Computed values

NaCu5Br12 [P-1]; r2SCAN+rVV10; formation energy per atom: -0.5 eV/atom
CaPdAg4 [F-43m], -1% biaxial strain in the (111) plane; DFT-HSE06; cell volume per atom: 19 Å^3/atom
Ba4Zr3S10 [I4/mmm]; r2SCAN + spin-orbit coupling; spin-orbit-induced spin splitting in the valence band: 0.00 meV; linear spin-splitting coefficient for holes: 0.00 eV Å; CB spin splitting: 0.00 meV; spin-splitting coefficient α_CB: 0.00 eV Å
C17H16O5 [P-1, No. 2]; DFT-HSE06; theoretical VBM–CBM gap: 2.6 eV
La-Ag-Au-Ga compound La2AgAu4Ga3 [P-4m2, No. 115]; DFT-r2SCAN; ε_2 at 3 eV excluding the intraband (Drude) term: 8.8; ε_2 at 5 eV excluding the intraband (Drude) term: 7.4
silver(I) sulfide [P2_12_12, No. 18]; r2SCAN+rVV10; Ag RMS displacement per axis at 0 K: 0.050 Å; S RMS displacement per axis at 0 K: 0.056 Å
AlGaSSe2 [P1, No. 1]; rSCAN (remark: doubtful: it includes the strain energy of another functional's geometry); formation energy per atom: -0.9 eV/atom
YGaCO [R-3m]; DFT-PBEsol; theoretical VBM–CBM gap: 0.9 eV
ordered MgTe0.5S0.5 [R3m, No. 160], 600 K; r2SCAN+rVV10; cubic anharmonic force as a percentage of the harmonic force at classical thermal displacements: 30; four-phonon share of heat-carrying phonon scattering in per cent: 24; percentage contribution of tunneling to thermal conductivity: 2
Mn-Pd-Au-Zn compound MnPdAuZn [I-4m2, No. 119]; DFT-r2SCAN; max. atomic-sphere spin moment m_s: 4.15 Bohr magnetons
zirconium tungsten carbide Zr2W2C3 [R-3m, No. 166], (11-20)-oriented surface, thickness t = 4.7 Å; HSE12s; work function φ: 3.5 eV
Cd-Cu-Zn compound CdCuZn2 [P4/mmm, No. 123]; DFT-PBEsol; elastic stiffness constant C33: 96.52 GPa; elastic stiffness constant C44: 40.07 GPa; orientationally averaged unscreened plasma frequency: 8.307 eV; intraband plasma frequency ω_p (E ∥ ab): 8.526 eV; ħω_p,c: 7.849 eV; directionally averaged resistivity–mean free path product: 10.71 10⁻¹⁶ Ω m²
permingeatite (Cu3SbSe4); DFT-r2SCAN; ε_2 at 0.5 eV excluding the intraband (Drude) term: 30; ε_2 at 0.75 eV excluding the intraband (Drude) term: 19; ε_2 at 1 eV excluding the intraband (Drude) term: 9.0; ε_2 at 1.25 eV excluding the intraband (Drude) term: 6.7; ε_2 at 1.5 eV excluding the intraband (Drude) term: 5.2; ε_2 at 2 eV excluding the intraband (Drude) term: 7.1
cesium indium oxide Cs2In4O7 [P-31m, No. 162]; r2SCAN shifted to the HSE06 gap; photon energy at which the direct absorption coefficient reaches 1 μm⁻¹: 3.18 eV; theoretical E_onset − E_g: 0.15 eV; photon energy at which the direct absorption coefficient reaches 10 μm⁻¹: 3.96 eV; absorption coefficient at 589 nm from direct transitions: 0.00 per μm; ideal solar cell efficiency η (thickness L = 0.5 μm, direct absorption): 2.7 %
La3ZnGe [P-1]; DFT-r2SCAN; formation energy per atom: -0.5 eV/atom
Rb2LaAtO6 [R-3m, No. 166]; DFT-r2SCAN; formation energy per atom: -1.6 eV/atom
nickel beryllium silicide Ni4BeSi [P4/mmm, No. 123], (100)-oriented surface, nonmagnetic calculation; DFT-r2SCAN; surface energy per unit area: 2.6 J/m2
hafnium zinc carbide Hf2ZnC [R3m, No. 160]; DFT-r2SCAN; Hf 5d contribution to N(E_F) in states per eV per Hf atom: 0.95; Zn 3d contribution to N(E_F) in states per eV per Zn atom: 0.018; C 2p contribution to N(E_F) in states per eV per C atom: 0.15
Sc5SiSe4 [I4/m, No. 87]; DFT-r2SCAN; distance between the nearest scandium and silicon atoms: 2.60 Å; distance between the nearest scandium and selenium atoms: 2.73 Å
Heusler Co2NbGa; DFT-r2SCAN (remark: without LO-TO splitting); highest Γ-point phonon frequency: 224 cm-1
BaCdPF [P4/nmm, No. 129]; full matrix elements in PBEsol, on HSE06's bands; full-matrix-element electron mobility: 92 cm²/(V s)
rhombohedral GaF3(10-14) on cubic AlAs(110); r2SCAN+rVV10; interfacial work of separation: 1.35 J/m2; smallest cross-interface atomic separation: 1.76 Å; dipole potential step across the interface: 1.93 eV
calcium ruthenium oxide CaRuO4 [P-1, No. 2]; DFT-r2SCAN; average net Bader charge per Ca atom: 1.65 e; average net Bader charge per Ru atom: 2.19 e; average net Bader charge per O atom: -0.96 e
Sb4S2SeTe3 [Cm, No. 8], 2D sheet, 3 layers thick; PET-OMAD-S+D3(BJ) (machine-learned potential); energy of cleavage: 0.8 J/m2
Pr2Ni3Ge5 [Ibam]; DFT-r2SCAN; bulk modulus B: 113 GPa
Zr2AgIn [P4/mmm], neutral O interstitial, 32-atom cell; DFT-HSE06; DOS near E_F (about ±0.4 eV): 0.612 states/eV per atom
indium bismuth selenide In2BiSe [P4/mmm, No. 123], (001)-oriented surface; r2SCAN+rVV10; surface energy per unit area: 0.4 J/m2
Ba4SnSiO8 [Pm, No. 6]; MACE-MPA-0 (machine-learned potential) (remark: without LO-TO splitting); highest Γ-point phonon frequency: 814 cm-1
sodium niobium oxide NaNbO2 [P6_3/mmc, No. 194]; DFT-r2SCAN; F_vib(50 K): 68 meV atom⁻¹; F_vib(100 K): 67 meV atom⁻¹; F_vib(200 K): 61 meV atom⁻¹; F_vib(298 K): 48 meV atom⁻¹; F_vib(600 K): -28 meV atom⁻¹; F_vib(1000 K): -185 meV atom⁻¹
Ba2Sr2Sb2S [I4/mmm, No. 139]; r2SCAN+rVV10; bulk modulus B: 36 GPa
ZrTiAs2 [P-3m1]; r2SCAN-L; cell volume per atom: 19 Å^3/atom
Cu2WSe4 [P-42m]; HSE06 + spin-orbit coupling; undoped electrical conductivity over relaxation time along the a axis at 900 K: 0.00055 ×10¹⁸ per Ω m s; c-axis electrical conductivity per relaxation time σ/τ of the undoped material at 900 K: 0.00063 ×10¹⁸ per Ω m s